- AgPb3BiTe5 (R3m), temperature: 600: PET-OMAD, anharmonic (SCPH), on a structure that the potential relaxed and DFT didn't vibrational free energy at 600 K from SCPH with a machine-learned potential -286.2 meV per atom, MLP-based SCPH phonon entropy Sph at 600 K 708 J/(mol K), minimum T with no imaginary phonon modes (SCPH + MLIP) 0.0 K
- BaFeSi2O6 (C2/c), element: Fe: PET-OMat, harmonic, at constant volume, on a structure that the potential relaxed and DFT didn't lattice specific heat Cv at 298 K (harmonic phonons, ML potential) 177 J/(mol K)
- MgAg2Cd (Fm-3m): DFT (PBEsol) frequency of the lowest Γ-point optical mode (negative values denote imaginary frequencies) 94.59 cm^-1, mean linear expansion coefficient α at room temperature 20.87 ppm/K, Grüneisen γ(300 K) 2.402, constant-pressure heat capacity at room temperature 101.32 J/(mol K), entropy at 298.15 K 169.80 J/(mol K)
- LaMgAl2 (Cmcm): a learned potential, quasi-harmonic to first order, at constant pressure, on a structure that the potential relaxed and DFT didn't constant-pressure heat capacity at room temperature from a machine-learning potential 93.2 J/(mol K)
- beta-F2Pb: DFT (PBEsol) frequency of the lowest Γ-point optical mode (negative values denote imaginary frequencies) 113.6 cm^-1, mean linear expansion coefficient α at room temperature 25.84 ppm/K, Grüneisen γ(300 K) 2.613, constant-pressure heat capacity at room temperature 75.12 J/(mol K), entropy at 298.15 K 110.67 J/(mol K) [experiment: linear thermal expansion coefficient 29 10⁻⁶/K (cubic, single crystal), Grüneisen parameter 2.08 (fluorite, thermal expansion data), heat capacity 74.28 J/(mol K) (fluorite, 300 K), standard entropy 114.4 J/(mol K) (beta, 298.15 K)]
- ZrTi3Ni12 (P-3m1): a learned potential, harmonic, at constant volume, on a structure that the potential relaxed and DFT didn't lattice specific heat Cv at 298 K (harmonic phonons, ML potential) 366 J/(mol K)
- rhombohedral BaTiO3: PBEsol, harmonic PBEsol first phonon gap edge ratio (upper/lower, 1 if gapless) 1.11, phonon zero-point energy (ZPE) with the PBEsol functional 58.1 meV per atom, harmonic lattice entropy at 298 K from PBEsol phonons 108.0 J/(mol K) [experiment: BaTiO3 (P4mm): standard entropy 107.9 J/(mol K) (298 K)]
- LuNiGa4 (Cmcm), element: Ni: r2SCAN, harmonic, at constant volume r2SCAN harmonic phonon heat capacity at 298 K 142.8 J/(mol K)